Computed values

We ran DFT (r2SCAN) on rhombohedral GaZr2C (No. 160) and found that its average interband ε₂ between 800 and 2500 nm is 25.